Simulation summary

CuSnIrS4 (Imma, No. 74) by r²SCAN + SOC (remark: The undoped crystal's own electrons and holes change the coefficient by 10 μV/K or more up to 10¹⁹ per cm³ at 900 K, and the second set's often at heavier doping and lower temperature too. Those values hang on the gap, and on giving electrons and holes the same relaxation time. r2SCAN usually makes a gap too narrow. HSE06 gives these bands a gap of 1.54 eV) → undoped a-axis Seebeck coefficient at 600 K -740 μV/K, undoped a-axis Seebeck coefficient at 900 K -542 μV/K, Seebeck coefficient S_b of the undoped material at 600 K 171 μV/K, Seebeck coefficient S_b of the undoped material at 900 K -34 μV/K, S_c (undoped, 600 K) -663 μV/K, S_c (undoped, 900 K) -506 μV/K
LiBaGe2 (Pnma, No. 62) by HSE06 + SOC → intrinsic Seebeck coefficient at 300 K 1 μV/K, intrinsic Seebeck coefficient at 600 K 1 μV/K, intrinsic Seebeck coefficient at 900 K 3 μV/K
ordered In0.5Ga0.25Al0.25Te (C2, No. 5) by HSE06 + SOC → intrinsic Seebeck coefficient at 600 K -295 μV/K, intrinsic Seebeck coefficient at 900 K -210 μV/K
LuAuSi (P-6m2, No. 187) by r²SCAN + SOC (remark: The undoped crystal's own electrons and holes change the coefficient by 10 μV/K or more up to 10²⁰ per cm³ at 300 K, up to 10²⁰ at 600 K and up to 10²¹ at 900 K, and the second set's often at heavier doping and lower temperature too. Those values, of which some even have their sign reversed, hang on the overlap, and on giving electrons and holes the same relaxation time. r2SCAN can close a real gap. HSE06 gives these bands no gap) → undoped a-axis Seebeck coefficient at 300 K 0 μV/K, undoped a-axis Seebeck coefficient at 600 K 0 μV/K, undoped a-axis Seebeck coefficient at 900 K 0 μV/K, S_c (undoped, 300 K) -47 μV/K, S_c (undoped, 600 K) -78 μV/K, S_c (undoped, 900 K) -94 μV/K
anti-Ruddlesden-Popper Sr4Sb2O (I4/mmm, No. 139) by r²SCAN + SOC → intrinsic Seebeck coefficient at 600 K -319 μV/K, intrinsic Seebeck coefficient at 900 K -231 μV/K
Zr6O11 (Pmm2, No. 25) by HSE06 + SOC → undoped a-axis Seebeck coefficient at 600 K 246 μV/K, undoped a-axis Seebeck coefficient at 900 K 118 μV/K, Seebeck coefficient S_b of the undoped material at 600 K -260 μV/K, Seebeck coefficient S_b of the undoped material at 900 K -121 μV/K
SrSbSe2F (P4/nmm) by HSE06 + SOC → intrinsic Seebeck coefficient at 900 K -15 μV/K
Ba6Te5Se (C2/m) by r²SCAN + SOC → intrinsic Seebeck coefficient at 900 K -342 μV/K